At the r²SCAN level, YIrInGa4 [P4/mmm] shows a calculated band-gap energy (incl. SOC) of 0.00 eV.
According to HSE06, BiSr2Te [Cmcm, orthorhombic] has a calculated band-gap energy (incl. SOC) of 0.00 eV.
According to r²SCAN, TiPo [P63/mmc] has a calculated band-gap energy (incl. SOC) of 0.00 eV.
At the HSE06 level, NbAsTe [Immm] shows a calculated band-gap energy (incl. SOC) of 0.00 eV.
At the r²SCAN level, Pt4PdSe8 [R-3m, rhombohedral] shows a calculated band-gap energy (incl. SOC) of 0.00 eV.
At the r²SCAN+rVV10 level, RbCsPo5 [Cm, monoclinic] shows a calculated band-gap energy (incl. SOC) of 0.00 eV.
At the r²SCAN level, FeHfBC [P4/nmm, tetragonal] shows a calculated band-gap energy (incl. SOC) of 0.00 eV.
At the r²SCAN level, Bi2Pt3S2 [C2/m, monoclinic] shows a calculated band-gap energy (incl. SOC) of 0.00 eV.